Tc2RbCs3O8 (C2/m, #12) was studied in r²SCAN, where its Nv at 300 K equals 3.5e+20 per cm³ and its splitting between the top valence band and the next same-spin band equals 0.02 eV.
Within r2SCAN+rVV10 with HSE06 band edges, MoTe2 on ZrSe3 is found to have a conduction-band edge of the top layer above that of the bottom layer of 0.816 eV.
Within r²SCAN, Ta3NaO8 (Ibam, #72) (at 300 K) is found to have a median free path ℓ of the phonons that carry heat of 7.5 nm, a median phonon group velocity (heat-carrying modes) of 2.8 km s⁻¹ and a median lifetime of heat-carrying phonons of 2.7 ps.
Within r²SCAN, InCo2CrC (P4/mmm, #123) is found to have an abs(CQ) for Co of 34.5 MHz, a Co NQR frequency ν_NQR (highest line) of 7.36 MHz, a principal EFG component Vzz at the In site of 4.04 ×10²¹ V/m², an asymmetry parameter η of the In EFG tensor of 0.00, an abs(CQ) for In of 75.3 MHz and an In NQR frequency ν_NQR (highest line) of 12.6 MHz.
Within r²SCAN, NbSnF6 (C2/m, #12) (remark: has imaginary modes; without LO-TO splitting) is found to have a highest-frequency Γ mode without LO–TO splitting of 596 cm⁻¹.
Y3La3Si4 (Amm2, #38) was studied in r²SCAN, where its electronic DOS at the Fermi energy equals 0.70 per eV per atom.
Within r²SCAN, FeTaTi4 (C2/m, #12) is found to have a formation energy per atom of -0.01 eV atom⁻¹.
Within learned potential, on a structure that it relaxed and DFT didn't, the (10-14) surface of TaNbC2 (R-3m) is found to have an E_ads of CO (MLIP energy and geometry, no DFT relaxation) of -0.73 eV.
Tl3Nd2HoS6 (C2/m) was studied in r2SCAN+rVV10 shifted to the HSE06 gap (remark: 4f levels left out), where its calculated excess of the optical onset over the energy gap equals 0.85 eV, its direct optical absorption onset E_onset at 10 μm⁻¹ equals 3.73 eV, its direct absorption coefficient at 589 nm equals 0.00 per μm and its theoretical maximum power conversion efficiency of a 0.5 μm thick solar cell from direct absorption equals 3.1 %.
Within r2SCAN+rVV10, a cubic AlAs(110)/cubic CuBr(110) stack is found to have an ideal work of separation of 1.05 J/m^2, a minimum film–substrate interatomic distance of 2.29 Å and a potential energy step across the interfacial dipole layer of 0.23 eV.
A (310) slab of La2O2(SO4) (lanthanum oxysulfate) (C2/c, #15) (O termination above 4 O) was studied in r²SCAN, where its displacement of surface oxygen atoms away from the middle of the slab equals -0.12 Å.
Within r2SCAN+rVV10, Al2NbC3 (P6_3/mmc, #194) is found to have a mean atomic volume of 11.3 Å³ per atom.